First-principles data

| crystal | symmetry | system | functional | result | expt. |
|---|---|---|---|---|---|
| CuZnSeBr | Pmmn | - | r2SCAN+D4 | density 5.32 g/cm³; E_hull (compound itself excluded from the hull) 92 meV per atom | - |
| BiSiO2N | P4mm | - | r²SCAN | volume 11.4 Å3/atom | - |
| SbS2 | C2/m | - | HSE06 | calculated minimum direct energy gap 2.46 eV | - |
| Li2Sr6SbAsO12 | R-3 | +1.6% biaxial strain in the (11-20) plane | PW91 | calculated smallest direct gap 3.270 eV | - |
| ordered Hg0.5Zn0.5Te | R3m | - | PBEsol | density 6.938 g/cm³; average nearest-neighbor distance ⟨d_NN⟩ 2.681 Å; a-axis length 4.447 Å; c lattice constant 21.85 Å; mean distance between the mercury site and the 4 closest atoms 2.788 Å | - |
| VSbO4 | Pmn21 | - | PBEsol | density 3.91 g/cm³ | VSbO4 (P42/mnm): density = 5980 kg/m³ |
| TeSeO6 | C2 | freestanding sheet, layer number N = 1 | PBE+D3(BJ) | cleavage energy 0.23 J/m2 | - |
| SiB3N3H4 | C2 | - | HSE06 | calculated minimum direct energy gap 5.91 eV | - |
| CsCl-type TaMo | - | - | PBEsol | density 14.07 g/cm³; average nearest-neighbor distance ⟨d_NN⟩ 2.769 Å; a-axis length 3.197 Å; mean distance between the tantalum site and the 8 closest atoms 2.769 Å | - |
| hcp Y | P63/mmc | - | r²SCAN | second-order elastic constant C13 19.30 GPa; second-order elastic constant C33 75.52 GPa; second-order elastic constant C44 23.46 GPa; direction-averaged ω_p 3.905 eV; unscreened plasma energy in the basal plane 3.202 eV; Drude plasma energy ħω_p along the c axis 5.023 eV | C13 = 20 GPa (hexagonal, single crystal, 298 K), C33 = 76.9 GPa (hcp, single crystal, 300 K), C44 = 24.3 GPa (hcp, 300 K) |
| Ta3Ir3ZnSb2 | Imm2 | - | a fit to the RPA's screening (on r2SCAN's bands) | inverse screening length μ 1.41 Å⁻¹ | - |
| HgAuPS4 | C2 | - | r2SCAN+D4 | volume 24.6 Å3/atom | - |